Simulation summary

r²SCAN+rVV10 gives TiC(100) grown on AlN(10-10) a shortest distance across of 1.55 Å and an interface dipole of 0.665 eV.